Calculated properties

compound	space group	theory	result
KGdTe2	R-3m	r2SCAN+rVV10	unit cell volume (hexagonal axes, Z = 3) 426.1 Å³
Pa3Rh3Sb4	I-43d	r2SCAN	unit cell volume (Z = 4) 886.4 Å³
CaY4GaS4	I4/m	r2SCAN	unit cell volume 451.8 Å³; number of formula units Z 2
ZrRhAg2	I4/mmm	r2SCAN	unit cell volume (Z = 2) 135.9 Å³
TiSi2O6	C2	r2SCANh	unit cell volume (Z = 2) 255.4 Å³; volume per atom 14.19 Å³
Hf2TaC3	I4/mmm	PET-OMAD-S (machine-learned potential)	unit cell volume 140.8 Å³; number of atoms in the cell 12; volume per atom 11.73 Å³
α-quartz GeO2	P3221	PET-OMat-S (machine-learned potential)	unit cell volume (Z = 3) 129.5 Å³; volume per atom 14.39 Å³
MoFeSn	P63/mmc	PBEsol	unit cell volume (6 atoms) 91.75 Å³
rutile tin(IV) oxide	-	PBEsol	unit cell volume 73.29 Å³; number of atoms in the cell 6
NaThAgAs2	P-3m1	HSEsol	unit cell volume 238.2 Å³; number of atoms in the cell 10; volume per atom 23.82 Å³
LaZnSi3	I-4m2	PBEsol	unit cell volume 184.1 Å³; number of atoms in the cell 10
B2 ZrRu	Pm-3m	PBEsol	unit cell volume 33.78 Å³; number of atoms in the cell 2
A15 V3Ge	-	PBEsol	unit cell volume 104.1 Å³; number of formula units Z 2; volume per atom 13.01 Å³
PdCoOS	R3m	PET-OMat-S (machine-learned potential)	unit cell volume (hexagonal axes, 12 atoms) 158.8 Å³; volume per atom 13.23 Å³
K2ReCl2F4	I4/mmm	r2SCAN	unit cell volume (Z = 2) 410.0 Å³
SrSn2Se5	P63/mcm	r2SCAN	unit cell volume 463.4 Å³; number of atoms in the cell 16